Simulation summary

With DFT-PBEsol, we obtain for orthorhombic CdSn2ZnO4 (Pmm2, no. 25) a unit cell volume (8 atoms) of 119.4 Å³ and a volume per atom of 14.93 Å³.

With DFT-r2SCAN, we obtain for CaCu3Ga5 (Cmcm) a unit cell volume (36 atoms) of 614.9 Å³ and a volume per atom of 17.08 Å³.

Calculations on monoclinic InSb3SeTe5 (Pm, no. 6) with vdW-DF3-opt2 yield a unit-cell volume of 312.2 Å³, a number of atoms in the cell of 10 and a volume per atom of 31.22 Å³.

Calculations on hcp yttrium with revPBE yield a volume of the unit cell (2 atoms) of 67.56 Å³ and a volume per atom of 33.78 Å³.